Ga4Cu4Mg3 in Immm, #71
functional: r2SCAN
heat of formation: -0.11 eV per atom

AlRu5Hf4 in P4/mmm, #123
functional: r2SCAN
elastic constant C11: 403 GPa
elastic constant C12: 110 GPa
elastic constant C13: 115 GPa
elastic constant C33: 415 GPa
elastic constant C44: 84.2 GPa
elastic constant C66: 95.6 GPa

MnCe2RaS5 in I4/mcm, #140
functional: r2SCAN
principal component of the electric field gradient at the radium site: -8.72 ×10²¹ V/m²
quadrupole asymmetry parameter for radium: 0.07
principal component of the electric field gradient at the manganese site: -3.85 ×10²¹ V/m²
quadrupole asymmetry parameter for manganese: 0.03
modulus of the manganese nuclear quadrupole coupling e²Qq/h: 30.7 MHz
position of the highest-frequency peak in the manganese NQR spectrum: 9.21 MHz

Zr3ScN4 in Pm-3m, #221, point defect O_{i}
functional: PBEsol
binding energy of a single interstitial O atom: 0.45 eV
relaxation volume of one O interstitial: 10.7 Å³
M_tot(host cell + one O atom) − M_tot(host cell): 0.00 Bohr magnetons

Hg2MgS3 in Cmc2_1, #36
functional: r2SCAN
Kurtz–Perry effective second-harmonic generation coefficient dKP: 17.1 pm/V
maximum SHG coefficient d for parallel pump and harmonic polarizations: 29.2 pm/V
nonlinear optical Miller delta δM: 0.116 pm/V

SnAuCu in I4mm, #107
functional: HISS
volume per atom: 17.9 A^3/atom

ternary skutterudite Rh2Ge3S3 in R-3
functional: r2SCAN
theoretical density: 6.00 g cm⁻³
energy relative to competing phases: -84 meV atom⁻¹
cohesive energy per atom: 4.54 eV per atom
observed: RhGe1.5S1.5 (alloy, skutterudite-type, ordered anions, R-3): density 6.09 g/cm³ (298 K, X-ray density)

HgPd5S in P4/mmm, #123
functional: r2SCAN
theoretical energy gap: 0.00 eV

K3Re2OBr10 in I422
functional: r²SCAN+rVV10
principal component of the electric field gradient at the rhenium site: 20.0 ×10²¹ V/m²
quadrupole asymmetry parameter for rhenium: 0.61
modulus of the rhenium nuclear quadrupole coupling e²Qq/h: 940 MHz
position of the highest-frequency peak in the rhenium NQR spectrum: 265 MHz
principal component of the electric field gradient at the oxygen site: 0.39 ×10²¹ V/m²
quadrupole asymmetry parameter for oxygen: 0.20

θ-Al2O3 in C2/m, P substituting for O (site 1 of 3), 1 in 36
functional: HSE06
theoretical largest spacing between adjacent energy levels near the Fermi level: 2.904 eV
theoretical occupied-unoccupied gap: 1.588 eV
net spin magnetic moment per cell: 1 Bohr magnetons
maximum atom-resolved spin moment: 0.383 Bohr magnetons
observed: undoped Al2O3 (θ, C2/m): band gap 7.4 eV

UAc2Cs2Se6 in C2/m, #12
functional: r²SCAN+rVV10 shifted to the HSE06 gap
theoretical absorption onset energy minus bandgap: 0.72 eV
direct absorption edge (α = 10 μm⁻¹): 3.91 eV
direct absorption coefficient at 589 nm: 0.00 per μm
theoretical maximum power conversion efficiency of a 0.5 μm thick solar cell from direct absorption: 3.9 %

Mg4Bi2O9 in P-3c1, #165
functional: r2SCAN
average frequency weighted by the Bi partial VDOS: 156 1/cm
average frequency weighted by the Mg partial VDOS: 317 1/cm
average frequency weighted by the O partial VDOS: 431 1/cm

PtVGe in P2_1/m, #11, (100) in-plane biaxial strain of +1.5%
functional: PBEsol+DMFT
maximum long-time d-shell magnetic moment in the paramagnetic phase: 0.255 Bohr magnetons
maximum short-time (τ = 0) d-shell moment: 1.867 Bohr magnetons
quasiparticle mass enhancement 1/Z: 1.257

alpha-La2S3, point defect S_{i}
functional: HSE06
(2+/0) defect level above the top of the valence band: 0.67 eV
(2+/0) defect level below the bottom of the conduction band: 1.06 eV
(0/2-) defect level above the top of the valence band: 1.69 eV
(0/2-) defect level below the bottom of the conduction band: 0.04 eV

PdNb (110) in P4/mmm, #123, film 5.9 angstroms in thickness
functional: LDA
remark: doubtful: it includes the strain energy of another functional's geometry
E_surf: 2.79 J/m2

SrKAs in Pnma, #62
functional: r²SCAN+rVV10
hull distance: 0.0 meV atom⁻¹
cohesive energy per atom: 2.99 eV per atom
theoretical density: 3.35 g cm⁻³